Simulation summary

r2SCAN run on tetragonal BaRhPdInSn (P4/nmm) finished: unit cell volume = 241.2 Å³, number of formula units Z = 2, volume per atom = 24.12 Å³